{"compound": "L21 SnTiFe₂", "method": "DFT (r2SCAN)", "states at Fermi level with spin-orbit coupling [per eV per atom]": 0.55}
{"compound": "trigonal Fe₅Tc", "space_group": "#164", "method": "DFT (r2SCAN)", "bulk modulus [GPa]": 188}
{"compound": "CuPt-ordered In₂AsP", "system": "Hᵢ, at the allowed chemical potentials that minimize its formation energy", "method": "r2SCAN+rVV10 with HSE06 band edges", "formation energy with Fermi level at valence band top (charge +1) [eV]": 1.04, "formation energy with Fermi level at valence band top (charge 0) [eV]": 1.86, "formation energy with Fermi level at valence band top (charge -1) [eV]": 2.96}
{"compound": "pucherite (bismuth vanadate)", "system": "interstitial vanadium", "method": "r2SCAN with HSE06 band edges", "remark": "further charges may be stable", "unpaired electrons (charge +5)": 0.00, "unpaired electrons (charge +4)": 1, "unpaired electrons (charge +3)": 2, "unpaired electrons (charge +2)": 3, "unpaired electrons (charge +1)": 4}
{"compound": "monoclinic Pa₃Fr₄Si₄O₁₇", "space_group": "#12", "method": "DFT (r2SCAN)", "mean Bader charge (Fr) [e]": 0.90, "mean Bader charge (Pa) [e]": 2.96, "mean Bader charge (Si) [e]": 3.31, "mean Bader charge (O) [e]": -1.51}
{"compound": "tetragonal CrLiSiO₄", "space_group": "#91", "system": "element: Li, temperature: 1000, vacancies: 4", "method": "PET-OMat, by classical dynamics", "remark": "perhaps an upper limit", "log10 of Li's tracer diffusion coefficient (or its upper limit) at 1000 K with 4% of its sites empty, in dynamics under a universal potential [cm²/s]": -5.96}
{"compound": "TiO2", "system": "Mn migration by the interstitial mechanism, rutile, charge +3, unpaired electrons: 4", "method": "DFT (r2SCAN)", "remark": "this method missed its lab check", "migration barrier (along [0 0 1]) [eV]": 0.57}
{"compound": "rhombohedral calcium titanate", "space_group": "#148", "method": "DFT (r2SCAN)", "density [g/cm³]": 3.74, "energy above competing phases [meV/atom]": 48, "cohesive energy [eV/atom]": 6.45, "experiment": "CaTiO3 (orthorhombic, Pnma): density 4.1 g/cm³"}
{"compound": "monoclinic Au₄Ca₅", "space_group": "#14", "method": "DFT (r2SCAN)", "states at the Fermi level per eV per atom of its element (Ca 3d)": 0.41, "states at the Fermi level per eV per atom of its element (Au 5d)": 0.034}
{"compound": "FeCo7", "space_group": "P4/mmm", "method": "DFT (r2SCAN)", "field gradient Vzz (Fe) [×10²¹ V/m²]": -0.16, "field gradient's asymmetry (Fe)": 0.00}
{"compound": "orthorhombic FeCrB₃", "space_group": "#63", "method": "DFT (r2SCAN)", "remark": "metallic, and in good metals electrons carry most of the heat", "bulk over shear modulus": 1.25, "longitudinal sound speed [km/s]": 9.22, "transverse sound speed [km/s]": 5.73, "mean sound speed [km/s]": 6.32, "Debye temperature [K]": 947, "minimum lattice thermal conductivity [W/(m K)]": 2.9}
{"compound": "orthorhombic CaGe₃S₄", "space_group": "#63", "method": "DFT (r2SCAN)", "energy of formation [eV/atom]": -0.7}
{"compound": "RuSi2", "space_group": "Cmce", "method": "hybrid DFT (HSE06)", "calculated band gap [eV]": 1.1}
{"compound": "Sc2Sn", "space_group": "Pnma", "method": "DFT (r2SCAN)", "states at the Fermi level per eV per atom of its element (Sc 3d)": 0.92, "states at the Fermi level per eV per atom of its element (Sn 5s)": 0.006, "states at the Fermi level per eV per atom of its element (Sn 5p)": 0.10}
{"compound": "orthorhombic scandium molybdate", "space_group": "#60", "system": "Mo_Sc", "method": "r2SCAN with HSE06 band edges", "remark": "further charges may be stable", "unpaired electrons (charge +3)": 0.00, "unpaired electrons (charge +2)": 1, "unpaired electrons (charge +1)": 2, "unpaired electrons (charge 0)": 3}
{"compound": "tetragonal gadolinium pyrogermanate", "space_group": "#92", "method": "DFT (r2SCAN)", "energy above hull [meV/atom]": 0.0, "cohesive energy [eV/atom]": 6.03, "density [g/cm³]": 6.38, "experiment": "Gd2Ge2O7 (phase not stated): density 6.7 g/cm³"}